DFT results

With r2SCAN, we obtain for cubic CsAg (Pm-3m, no. 221) a unit-cell volume of 87.22 Å³ and a number of atoms in the cell of 2.